Simulation summary

At the r²SCAN level, YZnAl3 (space group I4mm) shows a calculated band gap of 0.00 eV.
According to r2SCAN+rVV10, ZrNbSe4 (space group P2/m) has an energy barrier for interlayer sliding of 3.09 meV/Å^2 and an interlayer sliding barrier (at the harder gap if there are two) of 3.09 meV/Å^2.
According to HSE06, CaAcAsTe (space group R3m) has a calculated smallest direct band-gap energy E_g,dir of 2.01 eV, a calculated band gap in the presence of spin-orbit coupling of 1.25 eV and a calculated minimum vertical band gap in the presence of SOC of 1.87 eV.
According to r²SCAN, Ba8PtAg2 (space group C2/m) has an average Bader charge of Ba of 0.70 e, an average Bader charge of Pt of -2.12 e and an average Bader charge of Ag of -1.73 e.
According to r2SCAN+U, NiPd4O5 (space group Ama2) has a mean atomic volume of 12.2 Å3/atom.
According to HSE06, Cs2NiF5 (space group P4/mmm) has a maximum absolute local magnetic moment on Ni (atomic-sphere integration) of 0.86 Bohr magnetons.
At the r²SCAN level, Na at an interstitial site in non-crystalline La18.18Hf18.18O63.64 (at.%) (mean over sites) (remark: the same calculation in HSE06 failed its lab check; a learned potential made the glass) shows a (+/0) defect level above the top of the valence band of 3.71 eV.
According to r²SCAN, WCr4Pt (space group F-43m) has an ε″ (interband, 0.5 eV) of 86, an ε″ (interband, 0.75 eV) of 73, an ε″ (interband, 1 eV) of 59, an ε″ (interband, 1.25 eV) of 50, an ε″ (interband, 1.5 eV) of 43 and an ε″ (interband, 2 eV) of 39.